DFT results

Q: What does DFT-r2SCAN give for tetragonal CaCdUF8 (I-4m2, No. 119) (remark: the magnetic order is undecided)?
A: The total magnetic moment per formula unit is 2.00 μB.

Task: estimate the r2SCAN+rVV10 result for Tl5Se2Br (I4/mcm).
Answer: M_tot 0.00 μB per formula unit

Q: What does DFT-r2SCAN give for monoclinic Ca3MnO4F (Cc, No. 9) (remark: another spin order may be lower)?
A: The total magnetic moment is 4.00 μB per formula unit.

Task: estimate the r2SCAN+rVV10 result for monoclinic BiInTe3 (C2/m, No. 12).
Answer: magnetic moment 0.00 μB per formula unit

Q: What does DFT-r2SCAN give for rhombohedral Mg2Ni3GaO8 (R3m, No. 160)?
A: The total spin moment is 3.00 μB per formula unit.

Q: What does DFT (LDA) give for orthorhombic PuPb (Cmmm, No. 65) (remark: another spin order may be lower)?
A: The magnetic moment per formula unit is 5.79 μB.

Task: estimate the DFT-r2SCAN result for rhombohedral Pr3PdPt8 (R3m, No. 160) (remark: 4f moments left out).
Answer: total spin moment 0.00 μB per formula unit

Task: estimate the DFT-r2SCAN result for tetragonal Ru4GaAl4Ge (P4mm, No. 99).
Answer: total spin moment 0.00 μB per formula unit

Task: estimate the DFT-r2SCAN result for orthorhombic Li2MgTiO4 (Aem2, No. 39).
Answer: net magnetic moment 0.00 μB per formula unit

Task: estimate the r2SCAN+rVV10 result for triclinic CdBeAl2Se5 (P1, No. 1).
Answer: magnetic moment 0.00 μB per formula unit

Task: estimate the DFT-r2SCAN result for orthorhombic TiCr2B4 (Immm, No. 71).
Answer: magnetic moment per formula unit 0.00 μB

Task: estimate the DFT-r2SCAN result for monoclinic Sr3Ga4Ge4 (C2/m, No. 12).
Answer: magnetic moment 0.00 μB per formula unit

Task: estimate the DFT-PBE result for TiCoCu2 (Pmmm).
Answer: magnetic moment 0.38 μB/formula unit

Q: What does HSEsol give for AgCd11Zn4Te15F (Cm)?
A: The total magnetic moment is 0.00 μB/formula unit.

Task: estimate the HSE06+D3 result for monoclinic RuO3 (P21/c, No. 14).
Answer: magnetic moment 0.00 μB/formula unit

Q: What does DFT-r2SCAN give for Rh3InSnSe2 (R-3m)?
A: The total spin moment is 0.00 μB/formula unit.

Task: estimate the DFT-r2SCAN result for Sc2MgTi (P4/mmm).
Answer: M_tot 0.00 μB per formula unit

Q: What does DFT-r2SCAN give for rhombohedral Fe53As (R32, No. 155)?
A: The total magnetic moment is 145.57 μB/formula unit.

Task: estimate the r2SCAN+U result for monoclinic CuTiO2 (C2/m, No. 12).
Answer: magnetic moment 0.00 μB/formula unit

Task: estimate the DFT-r2SCAN result for hexagonal Ce2Ni3Ru3B4 (P6/mmm, No. 191).
Answer: magnetic moment 1.75 μB per formula unit

Task: estimate the r2SCAN+rVV10 result for tetragonal Ba4SbTe2 (I41/amd, No. 141).
Answer: magnetic moment per formula unit 0.94 μB

Q: What does DFT-r2SCAN give for orthorhombic BaPO3F (Pnma, No. 62)?
A: The magnetic moment per formula unit is 0.00 μB.

Task: estimate the r2SCAN+rVV10 result for cubic Cs2CdI4 (Fd-3m, No. 227).
Answer: net magnetic moment 0.00 μB per formula unit

Q: What does DFT-r2SCAN give for rhombohedral Fe2Ge3 (R-3c, No. 167)?
A: The total magnetic moment per formula unit is 0.00 μ_B.

Task: estimate the rSCAN result for orthorhombic MoCo5PtAl (Amm2, No. 38) (remark: doubtful; another spin order may be lower).
Answer: magnetic moment 5.13 μB per formula unit

Q: What does DFT-r2SCAN give for triclinic Bi8GeV7O32 (P1, No. 1)?
A: The total magnetic moment is 0.00 μB/formula unit.

Q: What does DFT-r2SCAN give for monoclinic BaSrAuO3 (C2/m, No. 12)?
A: The magnetic moment is 0.00 μB per formula unit.

Task: estimate the DFT-HSE06 result for Ba4Sr2Ta2O11 (I4/m).
Answer: net moment 0.00 μB/formula unit

Q: What does r2SCAN+rVV10 give for chalcopyrite BeSiP2?
A: The magnetic moment is 0.00 μB/formula unit.

Task: estimate the LAK result for rhombohedral GdYPt2Sb2 (R3m, No. 160) (remark: another spin order may be lower).
Answer: net moment per formula unit 7.00 μB

Task: estimate the DFT-r2SCAN result for Ra2ZrS4 (Pnma).
Answer: total magnetic moment per formula unit 0.00 μ_B

Task: estimate the DFT-r2SCAN result for triclinic Gd3Y5O12 (P1, No. 1).
Answer: total magnetic moment per formula unit 7.0 μ_B